Calculated properties

Ga3AlSb2As2 in P-4m2 by r2SCAN+rVV10 => volume of the conventional unit cell 203.4 Å³, number of atoms in the cell 8
zinc blende BeTe by DFT (r2SCAN) => conventional cell volume 182.0 Å³, number of atoms in the cell 8
BaGe2 in P6/mmm by rMS-RPBEl => unit cell volume 86.48 Å³, number of atoms in the cell 3
VYO3 in P6_3/mmc, #194 by SevenNet-0 (machine-learned potential) => conventional cell volume (10 atoms) 132.3 Å³
MnBiO3 in Pnma, #62 by PET-OMat-S (machine-learned potential) (remark: doubtful: it relaxed to a cell whose proportions differ from the given one's by over 8%) => volume of the unit cell (Z = 4) 253.2 Å³
RuBa3LiO6 in R-3c, #167 by DFT (r2SCAN) => unit cell volume (hexagonal axes) 1024 Å³, number of atoms in the cell 66
Ge3Si4H2Se3Cl6 in P21/c by r2SCAN+rVV10 => unit cell volume 1807 Å³, number of atoms in the cell 72
LiNbO3-type TaLiO3 by r2SCAN+rVV10 => unit cell volume (hexagonal axes, Z = 6) 312.0 Å³
Hg4PbS5 in Imm2, #44 by DFT (PBE) => unit cell volume (Z = 2) 572.9 Å³
Zn5CdSnO8 in Immm by DFT (r2SCAN) => unit-cell volume 337.9 Å³, number of formula units Z 2
Rb4SeS in P4/mmm, #123 by DFT (PBE) => volume of the conventional unit cell 253.5 Å³, number of formula units Z 1
Sn2InAu in Cmcm, #63 by DFT (r2SCAN) => unit cell volume 405.0 Å³, number of formula units Z 4
InZnSc2 in Fm-3m, #225 by HISS => conventional cell volume 328.9 Å³, number of atoms in the cell 16, volume per atom 20.56 Å³
Fe2ZnCaO6 in R3, #146 by DFT (r2SCAN) => unit cell volume (hexagonal axes, Z = 3) 304.2 Å³, volume per atom 10.14 Å³
NiBa2Ge2P5 in P-1, #2 by DFT (r2SCAN) => volume of the conventional unit cell 1901 Å³, number of atoms in the cell 80
Si3Ge2Sn in P3m1 by SevenNet-0 (machine-learned potential) => unit cell volume 140.8 Å³, number of atoms in the cell 6